1. Be4Mn4Nb3Sc (No. 25): r²SCAN volume of the unit cell 159.7 Å³, number of atoms in the cell 12
2. cubic FeSbV: GGA-PBE volume of the unit cell (12 atoms) 194.4 Å³
3. BiO4Sc (No. 13): r²SCAN volume of the unit cell (Z = 2) 151.6 Å³
4. Mo5Ta6Ti (No. 65): r²SCAN volume of the unit cell (Z = 2) 402.2 Å³, volume per atom 16.76 Å³